Compound & Space group & Case & Functional & Result \\
\hline
cubic Cr$_8$Ru$_{16}$CuAl$_7$ & Fm$\bar{3}$m, no. 225 & double counting: fixed, bands: r2scan, kelvin: 600 & r2SCAN+DMFT at 600 K with a fixed double counting & magnetic ions' share of the states at the poorer edge of the gap by DMFT, taken as 0 if there is no gap or a wide band sets it 0.00 % \\
dhcp Co & P63/mmc & double counting: fixed, kelvin: 600 & r2SCAN+DMFT at 600 K with a fixed double counting & magnetic ions' share of the states at the poorer edge of the gap by DMFT, taken as 0 if there is no gap or a wide band sets it 0.00 % \\
WC-type VN & - & - & PBEsol+DMFT at 600 K & magnetic ions' share of the states at the poorer edge of the gap by DMFT, taken as 0 if there is no gap or a wide band sets it 0.00 % \\
Fe5Ga2Si & C2/m & double counting: fixed, bands: pbesol, kelvin: 600 & PBEsol+DMFT at 600 K with a fixed double counting & magnetic ions' share of the states at the poorer edge of the gap by DMFT, taken as 0 if there is no gap or a wide band sets it 0.00 %; mean lasting moment of the Fe atoms by DMFT 1.56 μB \\
cubic Ti$_3$CoN & Pm$\bar{3}$m, no. 221 & double counting: fixed, bands: r2scan, kelvin: 600 & r2SCAN+DMFT at 600 K with a fixed double counting & magnetic ions' share of the states at the poorer edge of the gap by DMFT, taken as 0 if there is no gap or a wide band sets it 0.00 % \\
orthorhombic YZrMnB$_6$ & Pbam, no. 55 & double counting: fixed, kelvin: 600 & PBEsol+DMFT at 600 K with a fixed double counting & magnetic ions' share of the states at the poorer edge of the gap by DMFT, taken as 0 if there is no gap or a wide band sets it 0.00 %; mean lasting moment of the Mn atoms by DMFT 0.30 μB \\
rhombohedral ordered Mg$_{2.5}$Zn$_{1.5}$CoNi$_3$ & R$\bar{3}$m, no. 166 & double counting: fixed, bands: pbesol, kelvin: 600 & PBEsol+DMFT at 600 K with a fixed double counting & magnetic ions' share of the states at the poorer edge of the gap by DMFT, taken as 0 if there is no gap or a wide band sets it 0.00 % \\
FeB-type MnB & - & - & r2SCAN+DMFT at 600 K with a fixed double counting & magnetic ions' share of the states at the poorer edge of the gap by DMFT, taken as 0 if there is no gap or a wide band sets it 0.00 % \\
tetragonal MnGaAl & P4/nmm, no. 129 & double counting: fixed, bands: pbesol, kelvin: 600 & PBEsol+DMFT at 600 K with a fixed double counting & magnetic ions' share of the states at the poorer edge of the gap by DMFT, taken as 0 if there is no gap or a wide band sets it 0.00 %; mean lasting moment of the Mn atoms by DMFT 2.25 μB \\
cubic Mn$_2$CoGa & Fm$\bar{3}$m, no. 225 & - & PBEsol+DMFT at 600 K with a fixed double counting & magnetic ions' share of the states at the poorer edge of the gap by DMFT, taken as 0 if there is no gap or a wide band sets it 0.00 % \\
Li15PdTe8 & P42/mcm & double counting: fixed, bands: r2scan, kelvin: 600 & r2SCAN+DMFT at 600 K with a fixed double counting & magnetic ions' share of the states at the poorer edge of the gap by DMFT, taken as 0 if there is no gap or a wide band sets it 0.00 % \\
tetragonal Ti$_4$MnBi$_2$ & I4/mcm, no. 140 & u: 7.0, double counting: fixed, bands: r2scan, kelvin: 600 & r2SCAN+DMFT at 600 K with U = 7 eV and a fixed double counting & magnetic ions' share of the states at the poorer edge of the gap by DMFT, taken as 0 if there is no gap or a wide band sets it 0.00 % \\
Ni2Pd2H & P4/mmm & double counting: fixed, kelvin: 600 & PBEsol+DMFT at 600 K with a fixed double counting & magnetic ions' share of the states at the poorer edge of the gap by DMFT, taken as 0 if there is no gap or a wide band sets it 0.00 % \\
tetragonal Mn$_4$Fe$_2$Ga$_3$ & I4/mmm, no. 139 & double counting: fixed, bands: r2scan, kelvin: 600 & r2SCAN+DMFT at 600 K with a fixed double counting & magnetic ions' share of the states at the poorer edge of the gap by DMFT, taken as 0 if there is no gap or a wide band sets it 0.00 %; mean lasting moment of the Fe atoms by DMFT 1.32 μB \\
Co2FeAl & Fm-3m & - & PBEsol+DMFT at 600 K with a fixed double counting & magnetic ions' share of the states at the poorer edge of the gap by DMFT, taken as 0 if there is no gap or a wide band sets it 0.00 %; mean lasting moment of the Fe atoms by DMFT 2.57 μB \\
Sr2TcO4 & I4/mmm & - & PBEsol+DMFT at 600 K & magnetic ions' share of the states at the poorer edge of the gap by DMFT, taken as 0 if there is no gap or a wide band sets it 68 % \\
trigonal CoCu$_8$ & P$\bar{3}$m1, no. 164 & double counting: fixed, bands: pbesol, kelvin: 600 & PBEsol+DMFT at 600 K with a fixed double counting & magnetic ions' share of the states at the poorer edge of the gap by DMFT, taken as 0 if there is no gap or a wide band sets it 0.00 % \\
orthorhombic Ni$_2$Ge & Pnma, no. 62 & - & r2SCAN+DMFT at 600 K with a fixed double counting & magnetic ions' share of the states at the poorer edge of the gap by DMFT, taken as 0 if there is no gap or a wide band sets it 0.00 % \\
monoclinic MoMn$_3$B$_4$ & Pm, no. 6 & - & r2SCAN+DMFT at 600 K with a fixed double counting & magnetic ions' share of the states at the poorer edge of the gap by DMFT, taken as 0 if there is no gap or a wide band sets it 0.00 % \\
hexagonal V$_2$Cu$_3$Sb$_4$ & P6$_3$/mmc, no. 194 & - & PBEsol+DMFT at 600 K with a fixed double counting & magnetic ions' share of the states at the poorer edge of the gap by DMFT, taken as 0 if there is no gap or a wide band sets it 0.00 % \\
rhombohedral Co$_2$PdS$_4$ & R3m, no. 160 & u: 10.0, j: 1.3, double counting: fixed, bands: pbesol, kelvin: 600 & PBEsol+DMFT at 600 K with U = 10 eV, J = 1.3 eV and a fixed double counting & magnetic ions' share of the states at the poorer edge of the gap by DMFT, taken as 0 if there is no gap or a wide band sets it 0.00 % \\
orthorhombic V$_3$(BO$_3$)$_2$ & Pnnm, no. 58 & double counting: following, bands: r2scan, kelvin: 600 & r2SCAN+DMFT at 600 K & magnetic ions' share of the states at the poorer edge of the gap by DMFT, taken as 0 if there is no gap or a wide band sets it 71 % \\
monoclinic NiTi$_3$N$_4$ & P2$_1$/m, no. 11 & double counting: fixed, bands: pbesol, kelvin: 600 & PBEsol+DMFT at 600 K with a fixed double counting & magnetic ions' share of the states at the poorer edge of the gap by DMFT, taken as 0 if there is no gap or a wide band sets it 0.00 % \\
FeSn2 & I4/mcm & - & r2SCAN+DMFT at 600 K with a fixed double counting & magnetic ions' share of the states at the poorer edge of the gap by DMFT, taken as 0 if there is no gap or a wide band sets it 0.00 % \\
monoclinic Ca$_2$Ti & P2/c, no. 13 & double counting: fixed, bands: r2scan, kelvin: 600 & r2SCAN+DMFT at 600 K with a fixed double counting & magnetic ions' share of the states at the poorer edge of the gap by DMFT, taken as 0 if there is no gap or a wide band sets it 0.00 % \\
orthorhombic ThVO$_3$ & Pnma, no. 62 & double counting: following, bands: r2scan, kelvin: 600 & r2SCAN+DMFT at 600 K & magnetic ions' share of the states at the poorer edge of the gap by DMFT, taken as 0 if there is no gap or a wide band sets it 56 % \\
tetragonal Mo$_2$N & I4$_1$/amd, no. 141 & - & r2SCAN+DMFT at 600 K with a fixed double counting & magnetic ions' share of the states at the poorer edge of the gap by DMFT, taken as 0 if there is no gap or a wide band sets it 0.00 % \\
tetragonal FePd$_2$Au & P4/mmm, no. 123 & double counting: fixed, bands: r2scan, kelvin: 600 & r2SCAN+DMFT at 600 K with a fixed double counting & magnetic ions' share of the states at the poorer edge of the gap by DMFT, taken as 0 if there is no gap or a wide band sets it 0.00 %; mean lasting moment of the Fe atoms by DMFT 2.99 μB \\
Hf7Fe6Ge6H8 & I4/mmm & double counting: fixed, bands: r2scan, kelvin: 600 & r2SCAN+DMFT at 600 K with a fixed double counting & magnetic ions' share of the states at the poorer edge of the gap by DMFT, taken as 0 if there is no gap or a wide band sets it 0.00 % \\
Co3Sn7 & Im-3m & - & PBEsol+DMFT at 600 K with a fixed double counting & magnetic ions' share of the states at the poorer edge of the gap by DMFT, taken as 0 if there is no gap or a wide band sets it 0.00 % \\